DFT results

Compound & Symmetry & System & Method & Remark & Result \\
\hline
monoclinic InMgKP2 & #12 & - & r²SCAN+rVV10 & - & hull distance 37 meV per atom; crystal binding energy relative to isolated atoms 3.09 eV/atom; calculated density 2.94 g/cc \\
rutile GeO2 & #136 & Al(Ge), at the defect's most favorable μ limit & r²SCAN with HSE06 band edges & further charges may be stable & defect formation energy of the 0 charge state for EF at the valence band edge 1.50 eV; defect formation energy of the -1 charge state for EF at the valence band edge 2.21 eV \\
monoclinic ordered Al2Te1.5S1.5 & #8 & - & PBEsol & doubtful & mh* (harmonic average over directions) 0.894 m_0 \\
U2CoC2H & Immm & - & r2SCAN & - & ε2^inter(0.5 eV) 35; ε2^inter(0.75 eV) 28; ε2^inter(1 eV) 27; ε2^inter(1.25 eV) 24; ε2^inter(1.5 eV) 21; ε2^inter(2 eV) 15 \\
tetragonal ZnAgPtPd & #99 & - & r2SCAN & - & ε2^inter(3 eV) 10; ε2^inter(5 eV) 4.9 \\
cubic CdS(110) with a cubic Li2Se(110) overlayer & - & - & r²SCAN+rVV10 & - & work of separation W_sep 1.12 J/m²; shortest interatomic distance across the interface 2.43 Å; interface dipole (ID) -0.768 eV \\
orthorhombic InSiP3 & #62 & H(i), at the defect's most favorable μ limit & r²SCAN with HSE06 band edges & - & defect formation energy of the +1 charge state for EF at the valence band edge 1.22 eV; defect formation energy of the -1 charge state for EF at the valence band edge 1.85 eV \\
cubic Cr2AgTe4 & #227 & - & r²SCAN with spin–orbit coupling & - & silver orbital moment m_orb for S ∥ a 0.005 μB; chromium orbital moment m_orb for S ∥ a 0.007 μB; tellurium orbital moment m_orb for S ∥ a 0.004 μB \\
orthorhombic Ti9Se2(010) with a bcc Na(110) overlayer & - & - & r²SCAN+rVV10 & - & work of separation W_sep 1.11 J/m²; shortest interatomic distance across the interface 3.04 Å; ΔΦ (Na relative to Ti9Se2) -1.07 eV \\
half-Heusler NiTiSb & - & - & PBEsol & - & elastic shear modulus 64 GPa; elastic modulus (E) 168 GPa \\
ordered Hf0.5Zr0.5O2 & #2 & Co(Hf) & HSE06 & further charges may be stable & ZPL energy for electron capture by the -1 charge state 3.48 eV; reorganisation energy λ for electron capture by a centre of charge -1 1.00 eV; mean phonon energy of the q → q − 1 electron-capture transition with q = -1 74 meV; S (Huang–Rhys, lower bound) for e⁻ capture at q = -1 13.5; configuration-coordinate crossing-point barrier for electron capture by the -1 charge state 1.55 eV; PL peak position for radiative electron capture by the -1 charge state 2.49 eV \\
CaTaRh & P4/nmm & - & r2SCAN & - & ε2^inter(3 eV) 11; ε2^inter(5 eV) 8.0 \\
orthorhombic CuLaS2 & #51 & - & HSE06 & - & formation energy per atom -1.5 eV/atom \\
orthorhombic GaInMgSc & #47 & - & r2SCAN & - & ratio of absorption cross-section to particle volume for a small sphere suspended in water at wavelengths of 400 to 700 nm 14 μm²/μm³; ratio of absorption cross-section to particle volume for a small sphere suspended in water at wavelengths of 700 to 1350 nm 4.4 μm²/μm³ \\
WSe2 on Mo0.5W0.5Te2 & - & - & HSE06 with r²SCAN's spin-orbit shift & - & calculated band gap Eg of Mo0.5W0.5Te2 1.29 eV; calculated band gap Eg of WSe2 1.72 eV \\
Y3Ni2Al9 & Immm & (001) surface, no spin & r2SCAN & - & γ_surf 1.4 J/m² \\
cubic AlCuPtNb & #216 & - & MACE-MPA-0 (machine-learned potential) & - & lowest optical-branch frequency at the BZ center (negative for an imaginary mode) 97.21 cm-1 \\
monoclinic Nb2BiO7 & #14 & - & r²SCAN+rVV10 & - & formation energy per atom -2.4 eV/atom \\
monoclinic Sn2In2Ba2As & #12 & - & r2SCAN & metallic, and in good metals electrons carry most of the heat & bulk-to-shear modulus ratio 2.01; P-wave velocity VP 2.86 km s⁻¹; transverse acoustic velocity 1.56 km s⁻¹; mean acoustic wave velocity 1.74 km s⁻¹; Debye temperature TD 162 K; minimal lattice thermal conductivity (k_min) 0.32 W m-1 K-1 \\
tetragonal InMgPt4La4 & #83 & - & r2SCAN & - & V/N 25 Å³ per atom \\
tetragonal Zn12Ag3Ti & #123 & Ag and Zn on each other's sites, charge: 0 & r2SCAN & - & site-exchange energy for two neighboring atoms -0.13 eV \\
orthorhombic CoNiLiS4 & #74 & spin polarization neglected & r2SCAN & - & elastic shear modulus 39 GPa; elastic modulus (E) 101 GPa \\
monoclinic AlMo4Ti & #12 & +0.75% uniaxial strain parallel to [001] & r2SCAN & - & V/N 16 Å³ per atom \\
monoclinic BaP2 & #7 & - & r²SCAN+rVV10 & - & hole effective mass at 12° from [101] 0.77 m_0; hole mass along the b-axis 1.0 m_0; [10−1] hole mass 1.2 m_0 \\
L12 LuAl3 & Pm-3m & - & r²SCAN, from the optical spectrum & - & Drude plasma energy ħω_p 6.20 eV \\
tetragonal Cu2BiGdO2Se2 & #99 & - & r2SCAN & - & V/N 17 Å³ per atom \\
trigonal CdCaCs2I6(10-10) slab & #164 & film thickness 14.3 Å & HSE06 & - & γ_surf 0.0 J/m² \\
hexagonal CuSrAs & #194 & holes & HSE06 with spin–orbit coupling & - & 300 K Seebeck coefficient when doped to 1e+18 carriers per cubic centimeter 300 μV/K; 300 K Seebeck coefficient when doped to 1e+19 carriers per cubic centimeter 143 μV/K; 300 K Seebeck coefficient when doped to 1e+20 carriers per cubic centimeter 64 μV/K \\
orthorhombic ordered Mg0.25Hg0.75S0.5Te0.5 & #38 & - & PBEsol & - & lowest optical-branch frequency at the BZ center (negative for an imaginary mode) 13.60 cm-1 \\
monoclinic PdCuF4 & #14 & - & r²SCAN and HSE06 & - & static εr 4 \\
hexagonal ordered Ti2Sn0.5Si0.5C & #187 & - & HISS & - & calculated band gap 0.0 eV \\
monoclinic ErSm2Rb3S6 & #12 & - & r²SCAN+rVV10 shifted to the HSE06 gap & - & n∞ 2.16; optical dielectric constant 4.65; 589 nm refractive index 2.26; birefringence in the long-wavelength limit 0.095; Δn(589 nm) 0.120; νd 15 \\